Computed values

According to DFT (PBEsol), Al4NP2As [P-4m2] has a cell volume V of 142.5 Å³ and a number of formula units Z of 1.
At the r²SCAN+rVV10 level, CoGeS4 [P2] shows a cell volume V (Z = 8) of 901.4 Å³.
At the DFT (r2SCAN) level, UHTe [P4/nmm] shows a cell volume V of 124.5 Å³ and a number of formula units Z of 2.
At the DFT (r2SCAN) level, MgY₂HfO₆ [R3, rhombohedral] shows a cell volume V (hexagonal axes) of 378.2 Å³, a number of atoms in the cell of 30 and a volume per atom of 12.61 Å³.
According to PET-MAD-S 1.6 (machine-learned potential), Pb₄HgS₅ [R3̄m, rhombohedral] has a cell volume V (hexagonal axes) of 767.4 Å³, a number of formula units Z of 3 and a volume per atom of 25.58 Å³.
According to PBE+D3(BJ), Bi₃Ta₃Te₄Se₂ [P3m1, trigonal] has a cell volume V of 327.2 Å³, a number of atoms in the cell of 12 and a volume per atom of 27.26 Å³.
According to DFT (r2SCAN), NaTlSe₂ [R3̄m, rhombohedral] has a cell volume V (hexagonal axes, 12 atoms) of 305.2 Å³ and a volume per atom of 25.43 Å³.
According to PET-OMAD-S (machine-learned potential), Pd₃Te₄ [R3̄m, rhombohedral] has a cell volume V (hexagonal axes) of 478.9 Å³ and a number of atoms in the cell of 21.
According to DFT (PBEsol), La₂O₂BrI [P4mm, tetragonal] (remark: doubtful: it relaxed to a cell whose proportions differ from the given one's by over 8%) has a cell volume V of 141.2 Å³ and a number of atoms in the cell of 6.
According to DFT (r2SCAN), Ca₂Y₂O₄IBr [P4mm, tetragonal] has a cell volume V (20 atoms) of 412.5 Å³ and a volume per atom of 20.63 Å³.
At the DFT (PBEsol) level, B19 TiPd [Pmma] shows a cell volume V (Z = 2) of 60.37 Å³ and a volume per atom of 15.09 Å³.
According to DFT (r2SCAN), alpha-P₃N₅ [C2/c, monoclinic] has a cell volume V of 394.2 Å³, a number of atoms in the cell of 32 and a volume per atom of 12.32 Å³.